Computed values

According to GFN1-xTB (tight binding), Pb3SnSe4 [R-3m] has a unit-cell volume (hexagonal axes, 24 atoms) of 599.8 Å³ and a volume per atom of 24.99 Å³.
At the r2SCAN level, Ga2Sn2Bi [I4/mmm] shows a cell volume V of 251.1 Å³ and a number of formula units Z of 2.
According to r2SCAN, Sc₃Hf₆Co₈ [P4/m, No. 83] has a unit cell volume (Z = 2) of 550.1 Å³.
According to r2SCAN+rVV10, Sn₄S₆TeSe [Cm, No. 8] has a unit-cell volume of 607.7 Å³, a number of atoms in the cell of 24 and a volume per atom of 25.32 Å³.
At the PBE level, In₂PAs [P-4m2, No. 115] shows a unit cell volume of 112.1 Å³ and a number of formula units Z of 1.
According to HSE06, Fe₂P₂O₇ [P2₁/c, No. 14] has a volume of the conventional unit cell (22 atoms) of 248.6 Å³.
According to r2SCAN, Ba₂IrIn₆ [P-3m1, No. 164] has a unit cell volume of 253.8 Å³ and a number of atoms in the cell of 9.
At the MACE-MPA-0 (machine-learned potential) level, Cd₃Hg₂ZnSe₆ [P3m1, No. 156] shows a unit cell volume of 352.7 Å³, a number of atoms in the cell of 12 and a volume per atom of 29.39 Å³.
At the r2SCAN+D3(BJ) level, BTeS [P-1, No. 2] shows a cell volume of 156.0 Å³ and a number of formula units Z of 2.
At the r2SCAN level, In2Ga3P3Te3 [Pmm2] shows a unit-cell volume of 296.2 Å³, a number of atoms in the cell of 11 and a volume per atom of 26.92 Å³.
At the PBEsol level, BaVNiP₂ [I-4m2, No. 119] shows a volume of the conventional unit cell (Z = 2) of 186.6 Å³.
At the r2SCAN-L level, Rh₃Zn₂Sb [P-3m1, No. 164] shows a cell volume V (6 atoms) of 88.94 Å³.
At the PBE level, RuCu2Al [R-3m] shows a volume of the conventional unit cell (hexagonal axes) of 310.9 Å³ and a number of atoms in the cell of 24.
According to PBE, LiScF₄ [R-3m, No. 166] has a unit-cell volume (hexagonal axes, 18 atoms) of 206.0 Å³ and a volume per atom of 11.45 Å³.
At the r2SCAN level, MgPbPAs [I2₁2₁2₁, No. 24] shows a cell volume (16 atoms) of 444.6 Å³.
According to PBEsol, La6Bi3PSe2 [C2/m] has a unit cell volume of 744.0 Å³ and a number of atoms in the cell of 24.
According to r2SCAN, PdZnIn [Cmcm, No. 63] has a unit cell volume (Z = 4) of 207.4 Å³.
According to PET-OMat-S (machine-learned potential), HfTi₃ [Pmmm, No. 47] has a volume of the unit cell of 74.51 Å³ and a number of formula units Z of 1.
According to r2SCAN+rVV10, La₂Ac₄O₆Te₃ [Fmmm, No. 69] has a conventional cell volume (Z = 4) of 1417 Å³ and a volume per atom of 23.62 Å³.
According to r2SCAN, La₄SbTe₃ [C2/m, No. 12] has a conventional cell volume (Z = 2) of 552.6 Å³.
According to LDA, MgP₂O₆ [C2/m, No. 12] has a unit-cell volume of 195.2 Å³, a number of formula units Z of 2 and a volume per atom of 10.84 Å³.
At the HSEsol level, cubic TiAl₃ shows a cell volume V of 60.84 Å³ and a number of atoms in the cell of 4.
According to r2SCAN, Tm₂CdGe₂ [P4/mbm, No. 127] has a unit cell volume (Z = 2) of 213.4 Å³.
According to PBEsol, Au₃Ag₈ [C2/m, No. 12] has a cell volume V of 367.7 Å³, a number of formula units Z of 2 and a volume per atom of 16.71 Å³.